Computed values

orthorhombic Rh₅Cu₂ [Immm, orthorhombic] was studied in PBEsol, where its cell volume (Z = 2) equals 181.9 Å³. BaMn3S4 [P21/m] was studied in r²SCAN, where its unit cell volume (Z = 2) equals 340.2 Å³ and its volume per atom equals 21.26 Å³. tetragonal SmPdSb₂ [P4/nmm, tetragonal] was studied in r²SCAN, where its conventional cell volume equals 193.9 Å³ and its number of atoms in the cell equals 8. monoclinic AlAsS₂ [P2/c, monoclinic] was studied in r²SCAN, where its unit cell volume equals 155.4 Å³ and its number of atoms in the cell equals 8.